{"compound": "Hf4ZrC4", "space_group": "I4/m", "method": "r²SCAN", "K0 [GPa]": 201}
{"compound": "AlGaMgSe2Te2", "space_group": "No. 5", "method": "r2SCAN+rVV10 shifted to the HSE06 gap", "RI (long-wavelength limit)": 2.53, "ion-clamped dielectric constant": 6.42, "589 nm refractive index": 2.75, "Δn(λ → ∞)": 0.040, "refractive-index anisotropy at 589 nm": 0.064, "absorption threshold for vertical transitions at α = 1 μm⁻¹ [eV]": 2.80}
{"compound": "Li8N2Te", "space_group": "No. 109", "system": "C_N, defect formation energy minimized over growth conditions", "method": "r2SCAN with HSE06 band edges", "defect formation energy with EF halfway between the VBM and CBM [eV]": 1.98}
{"compound": "O2Sm2Te", "space_group": "No. 139", "system": "absolute temperature 300 K", "method": "r²SCAN", "cubic anharmonicity of the forces at classical thermal amplitudes as a percentage of the harmonic term": 15, "4ph percentage of the scattering rate of heat-carrying modes": 12, "wave-like tunneling share of κL in percent": 2}
{"compound": "SSe3W2", "space_group": "No. 25", "method": "r2SCAN+rVV10", "volume per atom [A^3/atom]": 20.1}
{"compound": "bismuth iron oxide Bi12FeO20", "space_group": "No. 23", "system": "absolute temperature 300 K", "method": "r2SCAN+U", "frequency at 50% cumulative lattice thermal conductivity [cm-1]": 27, "frequency at 90% cumulative lattice thermal conductivity [cm-1]": 264}
{"compound": "CaYPd4In2 intermetallic", "space_group": "No. 187", "system": "Sc_Ca, 1/4 substitution", "method": "HSE06", "substitution energy E_sub [eV]": -0.22}
{"compound": "RhCuZn4 intermetallic", "space_group": "No. 63", "method": "r²SCAN", "plasma frequency [eV]": 5.57, "RMS Fermi velocity [×10⁵ m/s]": 6.66, "λ × ρ0 [×10⁻¹⁶ Ω m²]": 11.1, "min. plasma freq. [eV]": 5.11, "largest principal value of ωp [eV]": 6.10, "resistivity–mean free path product along the best axis [×10⁻¹⁶ Ω m²]": 9.37}
{"compound": "thortveitite (O7Sc2Si2)", "method": "BSE on r2SCAN", "O K-edge XLD [Mb]": 1.567, "BSE core-exciton binding energy of the first O K-edge peak [eV]": 1.7}
{"compound": "Ge3Si2", "space_group": "C2/c", "system": "neutral Ge vacancy (site 3 of 3), 50-atom cell, Ge-rich", "method": "MACE-MPA-0 (machine-learned potential)", "formation energy [eV]": 2.28}
{"compound": "vanadium tungsten chromium boride VW3Cr2B4", "space_group": "No. 38", "method": "r²SCAN", "3d-projected local density of states at the Fermi level per eV per vanadium atom": 0.77, "5d-projected local density of states at the Fermi level per eV per tungsten atom": 0.45, "3d-projected local density of states at the Fermi level per eV per chromium atom": 0.95, "2p-projected local density of states at the Fermi level per eV per boron atom": 0.067}
{"compound": "lanthanum cadmium sulfide La2CdS4", "space_group": "No. 227", "method": "PBEsol", "K0 [GPa]": 59}
{"compound": "cesium thallium actinium chloride CsTl2AcCl6", "space_group": "No. 146", "method": "r2SCAN+rVV10", "Ac 5f orbital occupancy per atom": 0.4, "normalized first moment of the occupied Ac 5f projected density of states about the VBM [eV]": -1.57, "Cl 3p orbital occupancy per atom": 5.5, "normalized first moment of the occupied Cl 3p projected density of states about the VBM [eV]": -1.60}
{"compound": "LaNiZnSn2", "space_group": "P4/nmm", "method": "r²SCAN", "imaginary part of the dielectric constant due to interband transitions at 3 eV": 16, "imaginary part of the dielectric constant due to interband transitions at 5 eV": 7.9}
{"compound": "CoNiCu intermetallic", "space_group": "No. 107", "method": "EAM (force field)", "elastic Debye temperature θD [K]": 418.6}
{"compound": "LiRu2Ga3 intermetallic", "space_group": "No. 65", "method": "r²SCAN", "Ru 4d orbital occupancy per atom": 7.6, "occupied Ru 4d band center relative to the Fermi level [eV]": -2.40, "Ga 4s orbital occupancy per atom": 1.0, "occupied Ga 4s band center relative to the Fermi level [eV]": -7.51, "Ga 4p orbital occupancy per atom": 2.1, "occupied Ga 4p band center relative to the Fermi level [eV]": -4.02}
{"compound": "HfRuRhGa intermetallic", "space_group": "No. 216", "method": "r²SCAN", "Hf 5d orbital occupancy per atom": 2.9, "occupied Hf 5d band center relative to the Fermi level [eV]": -3.43, "Ru 4d orbital occupancy per atom": 7.5, "occupied Ru 4d band center relative to the Fermi level [eV]": -2.63, "Rh 4d orbital occupancy per atom": 8.3, "occupied Rh 4d band center relative to the Fermi level [eV]": -3.45}
{"compound": "zinc scandium oxide Zn2Sc2O5", "space_group": "No. 160", "method": "HSE06", "ion-clamped dielectric constant": 3.76, "refractive index": 1.94, "birefringence Δn": 0.044, "R (below Eg)": 0.102, "high-frequency polarizability α∞ [Å³ per formula unit]": 12.6}
{"compound": "beryllium tungsten nitride Be3WN4", "space_group": "No. 26", "method": "AFQMC on cohesion (with the RPA's size correction)", "AFQMC atomization energy per atom [eV atom⁻¹]": 5.59, "fraction of the cohesive energy due to electron correlation [%]": 45}
{"compound": "AlO2H(100) covered by CuInSe2(101)", "method": "r2SCAN+rVV10", "interfacial work of separation [J/m2]": 0.23, "shortest interfacial contact distance [Å]": 2.39, "interfacial dipole energy [eV]": 0.61}
{"compound": "strontium manganese oxide SrMn3O6", "space_group": "No. 9", "method": "r2SCAN+U", "K0 [GPa]": 104}
{"compound": "barium tin sulfide BaSn3S6", "space_group": "No. 11", "method": "r2SCAN+rVV10", "second-order elastic constant C11 [GPa]": 80.0, "second-order elastic constant C12 [GPa]": 28.0, "second-order elastic constant C13 [GPa]": 32.2, "second-order elastic constant C22 [GPa]": 99.7, "second-order elastic constant C23 [GPa]": 36.7, "second-order elastic constant C33 [GPa]": 88.4}
{"compound": "RhSnF6", "space_group": "P-1", "method": "r²SCAN", "mean Rh spin moment together with the spin it induces in its surroundings [μB]": 1}
{"compound": "SrS(100) covered by LuMg(100)", "method": "r2SCAN+rVV10", "shortest interfacial contact distance [Å]": 2.70, "interfacial dipole energy [eV]": 1.32}
{"compound": "Ba3AlSb3", "space_group": "Cmce", "system": "at 600 K", "method": "r2SCAN+rVV10", "a-axis lattice thermal conductivity [W m⁻¹ K⁻¹]": 0.61, "lattice thermal conductivity along the b axis [W m⁻¹ K⁻¹]": 0.65, "phonon thermal conductivity parallel to c [W m⁻¹ K⁻¹]": 0.68}
{"compound": "rubidium magnesium phosphide RbMg4P3", "space_group": "No. 166", "method": "MACE-MPA-0 (machine-learned potential)", "volume per atom [A^3/atom]": 23.9}
{"compound": "Ag2HgS2Se2Si", "space_group": "No. 42", "method": "r²SCAN", "maximum longitudinal piezoelectric coefficient e33* [C/m²]": 0.35, "longitudinal piezoelectric d constant maximised over direction [pC/N]": 9.3, "maximum shear piezoelectric charge constant [pC/N]": 24.1, "magnitude of the hydrostatic piezoelectric coefficient dh [pC/N]": 2.1, "piezoelectric voltage constant g33 maximized over crystal orientation [mV m/N]": 60.9, "maximum k_t² [%]": 0.9}
{"compound": "lanthanum aluminum oxide La3AlO6", "space_group": "No. 36", "method": "r²SCAN", "αe": 3.94, "electron polaron binding energy [meV]": 254, "e⁻ polaron eff. mass [m_e]": 4.5, "averaged LO-phonon energy ELO [meV]": 61}
{"compound": "TaCoNiGa", "space_group": "F-43m", "system": "on the lattice of TaCoNiAl", "method": "HSE06", "C44 [GPa]": 139.5, "maximum site-projected spin moment [μB]": 1.756, "Poisson's ratio νH in the Hill approximation": 0.387, "vL (polycrystal) [km/s]": 5.006, "aggregate shear-wave velocity VS [km/s]": 2.148, "elastic Debye temperature θD [K]": 308.6}
{"compound": "niobium iron arsenide NbFeAs", "space_group": "No. 62", "method": "r²SCAN", "Vzz(Nb) [×10²¹ V/m²]": -3.33, "asymmetry parameter η of the Nb EFG tensor": 0.33, "magnitude of the Nb quadrupole coupling constant [MHz]": 25.7, "highest pure quadrupole resonance frequency of niobium [MHz]": 4.25, "Vzz(Fe) [×10²¹ V/m²]": -2.25, "asymmetry parameter η of the Fe EFG tensor": 0.51}
{"compound": "sodium tin selenide Na4SnSe4", "space_group": "No. 114", "method": "r2SCAN and r2SCAN+rVV10", "ordinary index of refraction no (E ⊥ c)": 2.115, "n (E ∥ c)": 2.096}
{"compound": "copper niobium oxide Cu2Nb8O21", "space_group": "No. 12", "system": "p-type transport", "method": "HSE06+SOC", "remark": "The holes are so heavy that they may hop rather than move in bands, which the calculation assumes", "Seebeck coefficient (1e+18 cm⁻³ doping, 300 K) [μV K⁻¹]": 781, "Seebeck coefficient (1e+19 cm⁻³ doping, 300 K) [μV K⁻¹]": 582, "Seebeck coefficient (1e+20 cm⁻³ doping, 300 K) [μV K⁻¹]": 384, "Seebeck coefficient (1e+21 cm⁻³ doping, 300 K) [μV K⁻¹]": 184}